Calculations on P42/mnm IrO2(110) on P63mc AlN(10-10) with r2SCAN+rVV10 with HSE06 band edges (remark: this method failed a lab check: a barrier's change between two metals on one substrate) yield an electron barrier height of 3.69 eV and a hole barrier height of 1.96 eV.
With r2SCAN with HSE06 band edges, we obtain for the Ni2Si–GaAs (110) interface (remark: this method failed a lab check: a barrier's change between two contacts on one III–V crystal; this method failed a lab check: a barrier's change between two nitrides or other such compounds on Si or Ge) an electron barrier height of 0.571 eV and a hole barrier height of 0.655 eV.
Calculations on TiNiGa (space group P-62m) (+1% biaxial strain in the (10-10) plane) with r2SCAN+SOC yield an electronic density of states near the Fermi level (within about 0.2 eV) of 0.542 states/eV per atom, an E_strain of 2.328 meV atom⁻¹ and a half-trace of the in-plane stress tensor (compression negative) of 2.622 GPa.
With r²SCAN, we obtain for a Nb3Ru4Ta(100) slab (space group P4/mmm) (top layer a half-occupied layer of Ru, then TaNb3) a tensile surface stress τ averaged over in-plane directions of 1.8 N/m.
Calculations on NbRh2Sn2Ta (space group Pm) with r²SCAN yield a me* of 0.31 m_e.
Calculations on NiCu3 (space group P-6m2) with r²SCAN yield a Néel temperature of 59 K, a mean-field critical temperature of 116 K, a Weiss constant θ of 114 K and a magnon bandwidth W of 354 meV.
With r²SCAN, we obtain for As2CoLaPd (space group P4/nmm) a bare intraband plasma frequency ħω_p of 3.96 eV, an unscreened plasma energy (minimum over polarisation directions) of 2.83 eV, a lowest bulk plasmon energy of 15.86 eV, a solar absorptance at zero transmittance of 50 %, a luminous transmittance of a 10 nm thick film of 38 % and a width of the hyperbolic region of 0.00 eV.
With r²SCAN, we obtain for La4Ag3Au2 (space group P-3m1) a shear elastic modulus of 17.5 GPa, a Young's modulus of 47.9 GPa, a Poisson's ratio of 0.37, a density of 9.09 g/cm³, a B of 58.0 GPa and a universal anisotropy index (5G_V/GR + KV/KR − 6) of 0.31.
Calculations on In3RhSc8 (space group P63mc) with r²SCAN yield a computed band gap of 0.0 eV.
Calculations on BiNa2Rb (space group Pmmn) with HSE yield a computed lowest direct bandgap of 0.30 eV, a computed E_gap with SO coupling of 0.05 eV and a computed lowest direct energy gap with spin–orbit effects of 0.12 eV.
With r²SCAN, we obtain for MgHf6Rh5 (space group Immm) a bare intraband plasma frequency ħω_p of 3.11 eV, an unscreened plasma energy (minimum over polarisation directions) of 2.48 eV, a lowest bulk plasmon energy of 13.27 eV, a Q_LSP (−ε′/ε″) at 633 nm of 0.17, a solar absorptance at zero transmittance of 41 % and a luminous transmittance of a 10 nm thick film of 34 %.
With HSE, we obtain for BaCdF7Ga (space group C2/c) a computed lowest direct bandgap of 6.85 eV and a computed E_gap with SO coupling of 6.84 eV.
With r²SCAN, we obtain for AgAlO4Zn2 (space group I-42m) a refractive index for light polarized perpendicular to the c axis of 2.054 and a refractive index for light polarized along the c axis of 2.015.
Calculations on P-3m1 HfTe2(0001) on P4/ncc Sr3SiO5(100) with r2SCAN+rVV10 yield a closest atomic contact across the interface of 3.26 Å and an interface dipole Δ of 1.26 eV.
Calculations on holes in AsLaO3 (space group P21/m) with r2SCAN+SOC yield a S at carrier concentration 1e+18 cm⁻³ and T = 900 K of 757 μV K⁻¹, a S at carrier concentration 1e+19 cm⁻³ and T = 900 K of 559 μV K⁻¹, a S at carrier concentration 1e+20 cm⁻³ and T = 900 K of 362 μV K⁻¹ and a S at carrier concentration 1e+21 cm⁻³ and T = 900 K of 177 μV K⁻¹.
With r2SCAN+rVV10 shifted to the HSE06 gap, we obtain for C12H12N2O8S (space group P-1) a static index of refraction (electronic only) of 1.71, an ion-clamped dielectric constant of 2.94, a refractive index at 589 nm of 1.75, a static electronic birefringence of 0.281, a birefringence (λ = 589 nm) of 0.307 and an Abbe's number of 30.
With WC, we obtain for BaGe2Ir (space group R-3m) an electronic density of states near the Fermi level (within about 0.2 eV) of 0.610 states/eV per atom and an average electron speed at the Fermi level of 4.113 10⁵ m/s.
Calculations on K4P2O6·4H2O (space group Cc) with r²SCAN yield a phonon contribution to the Helmholtz free energy (T = 50 K) of 150 meV atom⁻¹, a phonon contribution to the Helmholtz free energy (T = 100 K) of 148 meV atom⁻¹, a phonon contribution to the Helmholtz free energy (T = 200 K) of 137 meV atom⁻¹, a phonon contribution to the Helmholtz free energy (T = 298 K) of 121 meV atom⁻¹, a phonon contribution to the Helmholtz free energy (T = 600 K) of 43 meV atom⁻¹ and a phonon contribution to the Helmholtz free energy (T = 1000 K) of -105 meV atom⁻¹.
Calculations on GePtSe (space group Pca21) with r²SCAN (remark: signs depend on the cell's orientation) yield a second-harmonic generation coefficient d33 of 115 pm/V, a second-harmonic generation coefficient d31 of -35.9 pm/V and a second-harmonic generation coefficient d32 of 16.5 pm/V.
Calculations on Rb vacancy in Rb2NaHoF6 (space group I4/m) with r2SCAN with HSE06 band edges (remark: further charges may be stable; 4f levels left out) yield a transition level ε(0/−1) measured from the VBM of 2.50 eV and a transition level ε(0/−1) measured down from the CBM of 6.39 eV.
With HSE, we obtain for GePtS (space group Pca21) a computed Eg^dir of 1.973 eV and a harmonic mean of the directional hole effective masses of 0.355 m_e.
With WC, we obtain for GaMnIr2 (space group P4/mmm) an electronic density of states near the Fermi level (within about 0.2 eV) of 0.433 states/eV per atom, an average electron speed at the Fermi level of 3.029 10⁵ m/s, a spin polarization near EF of 91.88 % and a maximum local spin moment of 3.277 μB.
With r²SCAN, we obtain for AuGaSr2 (space group P21/m) a bare intraband plasma frequency ħω_p of 2.91 eV, an unscreened plasma energy (minimum over polarisation directions) of 1.56 eV, a lowest bulk plasmon energy of 9.97 eV, a Q_LSP (−ε′/ε″) at 633 nm of 0.51, a solar absorptance at zero transmittance of 42 % and a luminous transmittance of a 10 nm thick film of 49 %.
With r²SCAN, we obtain for La2PdAl (space group R3m) an average La Bader charge of 0.95 e, an average Pd Bader charge of -2.02 e and an average Al Bader charge of 0.13 e.